Computed values

Q: What does r2SCAN give for wurtzite LaN (remark: signs depend on the cell's orientation)?
A: The electro-optical coefficient r33 is -9.11 pm/V, the electro-optical coefficient r13 is 7.01 pm/V and the electro-optical coefficient r51 is 2.74 pm/V.

Task: estimate the r2SCAN result for hexagonal F$_{14}$Mg$_3$Sr$_4$ in P-62m (remark: signs depend on the cell's orientation).
Answer: electro-optical coefficient r11 -0.53 pm/V

Task: estimate the r2SCAN and r2SCAN+rVV10 result for Al2TeSe2 in I41md (remark: signs depend on the cell's orientation).
Answer: electro-optical coefficient r33 -0.78 pm/V, electro-optical coefficient r51 -0.53 pm/V and electro-optical coefficient r13 -0.20 pm/V

Q: What does r2SCAN give for monoclinic BeMgS$_2$ in Cm (remark: signs depend on the cell's orientation)?
A: The electro-optical coefficient r42 is -0.79 pm/V, the electro-optical coefficient r23 is -0.57 pm/V, the electro-optical coefficient r11 is 0.41 pm/V, the electro-optical coefficient r62 is -0.26 pm/V, the electro-optical coefficient r53 is -0.16 pm/V and the electro-optical coefficient r33 is -0.14 pm/V.